Computed values

At the rev-vdW-DF2 level, Sc3Se2Br5 [C2/m, monoclinic] shows a magnetic moment of 0.00 μB/formula unit. At the r2SCAN meta-GGA level, CaTi2Bi2O [P4/mmm] shows a magnetic moment of 0.00 μB/formula unit.